Simulation summary

## phenanthrene (C14H10)
r²SCAN+rVV10 results
energy above hull: 138 meV/atom
cohesive energy: 5.47 eV/atom
density: 1.31 g/cm³

## Ca2ZnPtO6 in P21/c
r²SCAN results
bulk over shear modulus: 2.83
longitudinal sound speed: 5.92 km/s
transverse sound speed: 2.90 km/s
mean sound speed: 3.25 km/s
Debye temperature: 428 K
minimum lattice thermal conductivity: 1.3 W/(m K)

## scandium niobium boride Sc2NbB5 in Cmcm, (131) surface plane
r²SCAN results
surface energy: 2.72 J/m²

## potassium strontium cadmium sulfide K2SrCd2S4 in C2/m
r²SCAN+rVV10 shifted to the HSE06 gap results
refractive index at long wavelengths: 2.09
electronic permittivity: 4.35
refractive index at 589 nm: 2.19
birefringence at long wavelengths: 0.044
birefringence at 589 nm: 0.044
onset of direct absorption at 1 per μm: 2.85 eV

## Nd2TeS2 in P-3m1, temp. 600 K
r²SCAN+rVV10 results
cubic forces at classical thermal displacements percent of harmonic: 27
four phonon percent of heat carrying phonons scattering: 17
tunnelling percent of conductivity: 5

## VNi3Ir in Cm
r²SCAN results
states at Fermi level with spin-orbit coupling: 1.08 per eV per atom
cohesive energy with spin-orbit coupling: 5.16 eV/atom

## rock-salt RbCl in Fm-3m, holes
HSE06 + spin-orbit coupling results
Seebeck coefficient at 300 K (doping 1e+18 per cm³): 740 μV/K
Seebeck coefficient at 300 K (doping 1e+19 per cm³): 542 μV/K
Seebeck coefficient at 300 K (doping 1e+20 per cm³): 348 μV/K
Seebeck coefficient at 300 K (doping 1e+21 per cm³): 179 μV/K

## Nb2Ru intermetallic in I4/mmm
PBEsol results
remark: doubtful
resistivity times mean free path, ρλ (along c): 8.979 10⁻¹⁶ Ω m²

## copper hafnium telluride Cu2HfTe3 in C2/m, N substitutional on Te (N_Te), Wyckoff 4i, x = 0.08, y = 0, z = 0.82, growth conditions giving the defect its lowest formation energy
r²SCAN with HSE06 band edges results
formation energy with Fermi level at valence band top (charge 0): 1.54 eV
formation energy with Fermi level at valence band top (charge -1): 1.56 eV

## CoW(PO4)2 in P21/m
r²SCAN+U results
hole mass (along a): 3.3 m_e
hole mass (along b): 12 m_e

## copper niobium oxide CuNbO3 in R-3c
r²SCAN shifted to the HSE06 gap results
refractive index at 589 nm (across c): 3.87
refractive index at 589 nm (along c): 2.99

## tetragonal Si3Ge(112) [diamond structure (110)]/B3 BeTe(110) heterointerface
r²SCAN+rVV10 with dielectric-dependent hybrid r²SCAN band edges results
remark: not checked against measurements
valence offset (film less substrate): 0.72 eV
conduction offset (film less substrate): -1.21 eV

## Hg2Mg4SeTe5 in P3m1
BEEF-vdW results
remark: doubtful: the gap is so narrow that the bands may be inverted
hole mass (harmonic mean over directions): 0.106 m_e

## MnCo4Sn6 intermetallic in Cm
r²SCAN results
density: 8.31 g/cm³

## glassy germanium-silicon-tellurium (26 at.% Ge, 14 at.% Si and 60 at.% Te)
r²SCAN results
remark: a learned potential made the glass
static dielectric constant: 16.072

## scandium titanium oxide ScTi2O5 in Cc
r²SCAN+U results
elastic constant (C44): 89.7 GPa
elastic constant (C55): 81.3 GPa
elastic constant (C66): 93.2 GPa
elastic constant (C15): 27.0 GPa
elastic constant (C25): 10.6 GPa
elastic constant (C35): -11.1 GPa